{"compound": "PdTe2", "space_group": "Pa-3, No. 205", "method": "PET-OMAD-S (machine-learned potential)", "cell volume V [Å³]": 285.8, "number of formula units Z": 4}
{"compound": "BeCo5Mn2", "space_group": "Amm2, No. 38", "method": "r²SCAN", "cell volume V [Å³]": 175.4, "number of formula units Z": 2}